LiNO3 (R-3c)
functional: AM05
conventional cell volume (hexagonal axes, 30 atoms): 296.7 Å³
volume per atom: 9.890 Å³

Al2PtIr (Cmme)
functional: BEEF-vdW
conventional cell volume (Z = 4): 234.5 Å³

MoVTa (P4/nmm)
functional: r2SCAN
conventional cell volume: 93.72 Å³
number of formula units Z: 2
volume per atom: 15.62 Å³

Ta2NbSi (Ama2)
functional: r2SCAN+D3(BJ)-ATM+SOC
conventional cell volume (Z = 4): 262.7 Å³

spinel ZnGa2O4 (Fd-3m)
functional: PBEsol
conventional cell volume (Z = 8): 582.6 Å³

RuCuAg (P3m1)
functional: PBEsol
conventional cell volume (3 atoms): 41.54 Å³
volume per atom: 13.85 Å³

Ga4CdAs4S (R3m)
functional: r2SCAN
conventional cell volume (hexagonal axes, 30 atoms): 696.6 Å³
volume per atom: 23.22 Å³

Ga2TeF4 (C2/c)
functional: r2SCAN+rVV10
conventional cell volume (112 atoms): 1831 Å³
volume per atom: 16.35 Å³

SiH3(NH2) (Cmc21)
functional: r2SCAN+D4
conventional cell volume (28 atoms): 260.4 Å³

hexagonal In2ZnS4 (P6_3mc)
functional: LDA
conventional cell volume: 303.1 Å³
number of atoms in the cell: 14
volume per atom: 21.65 Å³

SrLaZn2Si2 (Pmma)
functional: PBEsol
conventional cell volume (Z = 2): 267.8 Å³

SnTi5N8 (R-3m)
functional: MACE-MPA-0 (machine-learned potential)
conventional cell volume (hexagonal axes): 474.7 Å³
number of formula units Z: 3
volume per atom: 11.30 Å³

Al2ScYN4 (R3m)
functional: HSE06
conventional cell volume (hexagonal axes, 24 atoms): 252.6 Å³

cubic PrH2
functional: OFR2
conventional cell volume (12 atoms): 167.3 Å³

Al5Ni3Co2 (C2/m)
functional: r2SCAN
conventional cell volume (20 atoms): 231.3 Å³

monoclinic NiNaO2
functional: PET-OMat-S (machine-learned potential)
conventional cell volume (8 atoms): 81.80 Å³

PtLaAs (I4_1md)
functional: PBEsol
conventional cell volume: 265.0 Å³
number of formula units Z: 4

Ni2GeSi (Pmc2_1)
functional: rev-vdW-DF2
conventional cell volume (8 atoms): 103.8 Å³

SnGeSe2 (Pmn2_1)
functional: r2SCAN+rVV10
conventional cell volume (8 atoms): 202.6 Å³
volume per atom: 25.33 Å³

PuBiCs2O6 (Fm-3m)
functional: r2SCAN
conventional cell volume: 688.4 Å³
number of atoms in the cell: 40
volume per atom: 17.21 Å³

ZnHgMgSe3 (P3m1)
functional: PET-MAD-S 1.6 (machine-learned potential)
conventional cell volume (6 atoms): 157.2 Å³
volume per atom: 26.20 Å³

CuGdTeS (P2_1/c)
functional: r2SCAN
conventional cell volume (16 atoms): 352.3 Å³
volume per atom: 22.02 Å³

Co3CdO4 (R-3m)
functional: r2SCAN
remark: not the ground state
conventional cell volume (hexagonal axes, 24 atoms): 244.7 Å³

Pt4Ti4Ge3Si (Amm2)
functional: PET-OMAD-S (machine-learned potential)
conventional cell volume: 410.3 Å³
number of formula units Z: 2

Co6Ga2TiSc3 (Immm)
functional: PBEsol
conventional cell volume (24 atoms): 311.3 Å³

VCr2O5 (I4_1/amd)
functional: r2SCAN+U
conventional cell volume (32 atoms): 379.5 Å³
volume per atom: 11.86 Å³

NaLiS (P4/nmm)
functional: PBE
conventional cell volume (Z = 2): 106.6 Å³

Pd2W (Immm)
functional: PET-OMAD-S (machine-learned potential)
conventional cell volume (6 atoms): 87.65 Å³

CdIn6Sr2 (P-3m1)
functional: WC
conventional cell volume: 246.4 Å³
number of formula units Z: 1

Fe3Ti2Sc (P4/mmm)
functional: MACE-MPA-0 (machine-learned potential)
conventional cell volume: 82.26 Å³
number of atoms in the cell: 6
volume per atom: 13.71 Å³

TiHfC2 (Pmmn)
functional: PBE
conventional cell volume: 91.07 Å³
number of formula units Z: 2

Ge3Si (P3m1)
functional: PBE+D3(BJ)
conventional cell volume: 88.70 Å³
number of formula units Z: 1